Simulation summary

With r2SCAN, we obtain for Ga on Cd's site next to a vacancy of Cd in zinc-blende CdTe [F-43m] a metastable transition level ε(1+/0) measured from the VBM of -0.10 eV and a metastable transition level ε(0/1-) measured from the VBM of 0.13 eV.
With HSE06, we obtain for BiRbBr4 [C2/c] a calculated energy band gap of 4.07 eV.
Calculations on an orthorhombic GeSe(001)/cubic SiGe(110) stack with r²SCAN+rVV10 yield an interfacial work of separation of 1.18 J/m², a minimum atom–atom distance between film and substrate of 2.34 Å and an interface dipole potential step ΔV of -0.583 eV.
With r²SCAN+rVV10, we obtain for C8H14N4O [P-1] a mean C Bader volume of 8.0 Å³, a mean H Bader volume of 6.1 Å³, a mean O Bader volume of 18.1 Å³ and a mean N Bader volume of 13.8 Å³.
Calculations on Zn2CaTeO6 [R3] with r2SCAN yield a NLO coefficient d_powder of 1.61 pm/V, a maximum SHG coefficient d for parallel pump and harmonic polarizations of 2.30 pm/V and a Miller's delta of 0.072 pm/V.
Calculations on Zn2SnSiO6 [R3] with DD-r²SCANH+SOC yield a calculated min. direct gap of 5.708 eV.
With r2SCAN, we obtain for In2At3 [I41/amd] a mean atomic volume of 41.7 A^3/atom.
Calculations on a-HfMgOx (Hf:Mg = 88:12) with r²SCAN+rVV10 (remark: a learned potential made the glass) yield a Cahill-Pohl minimum thermal conductivity at 300 K of 0.92 W m⁻¹ K⁻¹, a Cahill-Pohl lower limit to the thermal conductivity at high T of 1.0 W m⁻¹ K⁻¹, a longitudinal acoustic (LA) sound velocity vLA of 4.82 km/s and a transverse sound velocity of 2.49 km/s.
Calculations on Ta3Mo4 [R-3m] with EAM (force field) yield a VRH shear modulus G of 94.74 GPa, an aggregate Young's modulus Y (VRH) of 249.7 GPa, a C11 of 361.9 GPa, a C12 of 168.7 GPa, a C13 of 158.5 GPa and a C33 of 357.8 GPa.
With r2SCAN, we obtain for AlCaLiN2 [P21/c] a Vzz at the Li nucleus of 0.179 ×10²¹ V/m², a Li quadrupolar asymmetry parameter ηQ of 0.73, an abs(CQ) for Li of 0.173 MHz, a Li NQR frequency ν_NQR (highest line) of 0.094 MHz, a Vzz at the Ca nucleus of -3.09 ×10²¹ V/m² and a Ca quadrupolar asymmetry parameter ηQ of 0.43.
With r2SCAN, we obtain for CuY3SiS7 [P63] a bulk modulus B0 of 73 GPa.
With r2SCAN, we obtain for Ni2La3P2N3 [I4/mmm] a ρλ product along the least favorable axis of 117 ×10⁻¹⁶ Ω m².
Calculations on B2 AgMg with r2SCAN yield a formation energy of -0.22 eV atom⁻¹. In experiments on it, the formation enthalpy is -37.6 kJ/mol (B2).
Calculations on ZrSnB2O6 [R-3] with HSE06 yield a calculated energy band gap of 4.60 eV.
Calculations on Ag3Co2 [R-3m] with PBEsol yield a magnetic moment of 0.66 μB per atom.
With HSE06, we obtain for the (011) facet of Sb2S6O21 [P-1] (outermost layer 2 O, subsurface O, from the bulk band edges) a conduction band minimum below the vacuum level of 3.52 eV.
Calculations on Ir2Ni [C2/m] with r2SCAN yield a mean Ni Bader volume of 10.0 Å³ and a mean Ir Bader volume of 14.8 Å³.
With r²SCAN+rVV10, we obtain for Ti4InSe8 [R-3m] a magnetic moment of 0.00 μB per atom.
Calculations on GaZr2Ge3 [Amm2] with r2SCAN yield an absorption cross section per particle volume (C_abs/V) for a small sphere immersed in water, 400 to 700 nm of 9.4 μm²/μm³ and an absorption cross section per particle volume (C_abs/V) for a small sphere immersed in water, 700 to 1350 nm of 4.5 μm²/μm³.
With MACE-MPA-0 (machine-learned potential), we obtain for the (100) facet of NiYLa2 [Pnma] (10.4 Å thin film) a surface energy of 0.90 J/m².
With PBEsol with spin–orbit coupling, we obtain for Ti2Ta2In [I4/mmm] a phonon energy ħω below which 50% of the resistivity ρ(77 K) arises of 13 meV.
With r²SCAN+rVV10, we obtain for C22H14Cl2O [Pc] an electron effective mass along a of 1.7 m_e, a conduction-band effective mass along b of 22 m_e and an electron effective mass perpendicular to the ab plane of 45 m_e.
With r2SCAN, we obtain for Ga5Zn8Ag [I-4] an orbital-resolved DOS at EF for Ag 4d (eV⁻¹ per Ag atom) of 0.047, an orbital-resolved DOS at EF for Zn 3d (eV⁻¹ per Zn atom) of 0.010, an orbital-resolved DOS at EF for Ga 4s (eV⁻¹ per Ga atom) of 0.063 and an orbital-resolved DOS at EF for Ga 4p (eV⁻¹ per Ga atom) of 0.40.
Calculations on a cubic ZnAl2O4(111)/hexagonal Al5C3N(0001) stack with r²SCAN+rVV10 yield a minimum atom–atom distance between film and substrate of 1.90 Å.
Calculations on the (10-11) facet of rhombohedral BiAgSe2 (outermost layer half a layer of Ag, subsurface Se, from the bulk band edges) with HSE06 yield a conduction band minimum below the vacuum level of 4.54 eV.
Calculations on τ-boride Co21Zr2B6 with r²SCAN with spin–orbit coupling yield a m_orb(Zr) for M ∥ a of -0.008 μB.
Calculations on a neutral O(i) center in Cr2MnSe4 [Fd-3m] (relative to the pure elements, supercell of 28 atoms) with r2SCAN yield an energy of formation of -0.42 eV.
With r²SCAN+U, we obtain for Cr2Sr3O6 [I4/mmm] an electronic DOS at the Fermi energy of 0.018 per eV per atom.
With PBEsol+DMFT, we obtain for Ni6Ga4AlIn [I4/mmm] a long-time d-shell moment in the paramagnet (maximum over sites) of 0.033 μB, a largest instantaneous d-shell magnetic moment of 0.961 μB and a quasiparticle mass renormalization of 1.198.
With r²SCAN+rVV10, we obtain for a hexagonal La(0001)/cubic CoAl(110) stack an interfacial work of separation of 2.82 J/m², a minimum atom–atom distance between film and substrate of 2.63 Å and a Φ(La) − Φ(CoAl) of -1.57 eV.
With HSE06, we obtain for the (001) facet of C12H12CdI2N6 [P-1] (outermost layer H, subsurface CN, from the bulk band edges) a surface ionization potential (IP) of 5.73 eV.
With r²SCAN+rVV10 with HSE06 band edges, we obtain for tetragonal CuInSe2(101) covered by tetragonal CdGeAs2(101), fit 2 (remark: this method missed its lab check) a valence band step from CuInSe2 to CdGeAs2 of 0.68 eV and a conduction band step from CuInSe2 to CdGeAs2 of 0.39 eV.